Calculated properties

Q: What does r2SCAN give for ScPd6Sb (P4/mmm)?
A: The superconducting temperature at other mu star (0.10) is 0.16 K and the superconducting temperature at other mu star (0.16) is 0.00 K.

Task: estimate the PBEsol + spin-orbit coupling result for hexagonal Hf (P63/mmc).
Answer: superconducting temperature at other mu star (0.10) 7.0 K and superconducting temperature at other mu star (0.16) 4.5 K

Q: What does r2SCAN give for hexagonal Ti2ZnC (P63/mmc)?
A: The superconducting temperature at other mu star (0.10) is 0.87 K and the superconducting temperature at other mu star (0.16) is 0.18 K.

Task: estimate the PBEsol + spin-orbit coupling result for tetragonal BaRuIrGe2 (I-4m2).
Answer: superconducting temperature at other mu star (0.10) 0.00 K and superconducting temperature at other mu star (0.16) 0.00 K

Task: estimate the r2SCAN result for tetragonal Ti3Se2 (I4/mmm).
Answer: superconducting temperature at other mu star (0.10) 0.00 K and superconducting temperature at other mu star (0.16) 0.00 K

Task: estimate the PBEsol + spin-orbit coupling result for tetragonal Ta4NiP (P4/mcc).
Answer: superconducting temperature at other mu star (0.10) 3.0 K and superconducting temperature at other mu star (0.16) 1.1 K

Task: estimate the r2SCAN result for orthorhombic Sc5AsS4 (Immm).
Answer: superconducting temperature at other mu star (0.10) 5.1 K and superconducting temperature at other mu star (0.16) 2.3 K

Q: What does PBEsol + spin-orbit coupling give for tetragonal SrAuAl6 (P4/mmm)?
A: The superconducting temperature at other mu star (0.10) is 0.00 K and the superconducting temperature at other mu star (0.16) is 0.00 K.